DFT results

Crystal; Symmetry; Method; Result
LuMoN3; Ama2, #40; WC; "volume of the conventional unit cell (Z = 4) 278.6 Å³; volume per atom 13.93 Å³"
Sn2SSe; R-3m, #166; r²SCAN; "cell volume (hexagonal axes) 310.6 Å³; number of formula units Z 3; volume per atom 25.88 Å³"
Nb3B2N; Cmmm, #65; r²SCAN; "conventional cell volume 135.8 Å³; number of atoms in the cell 12"
YNiTl; P-62m; r²SCAN; conventional cell volume (Z = 3) 183.2 Å³
cubic Laves phase UIr2; -; r²SCAN; "volume of the conventional unit cell (Z = 8) 426.7 Å³; volume per atom 17.78 Å³"
ordered Mg0.75Zn0.25Se; P-43m, #215; HSE06; unit cell volume (8 atoms) 204.6 Å³
HfCu3Se2S2; Cmm2, #35; r²SCAN; "unit-cell volume 353.4 Å³; number of atoms in the cell 16"
Zr5Fe2Au; I4/mcm; r²SCAN; "unit cell volume 618.2 Å³; number of formula units Z 4"
Sc2AsTe; C2/m, #12; r²SCAN; "volume of the unit cell 183.5 Å³; number of formula units Z 2"
HfWN2; P-6, #174; PET-OMat-S (machine-learned potential); "conventional cell volume 140.3 Å³; number of formula units Z 3"
ScZn3GaO6; R3m, #160; PBEsol; "cell volume V (hexagonal axes, Z = 3) 377.7 Å³; volume per atom 11.45 Å³"
CaCuGe2O6; C2/c, #15; r2SCAN+rVV10; volume of the conventional unit cell (40 atoms) 470.4 Å³